At the r²SCAN, Reuss's bound at 300 K level, Li3Ag2F4 [P3m1] shows a bulk modulus in the Reuss approximation at room temperature from the r2SCAN meta-GGA of 57.0 GPa.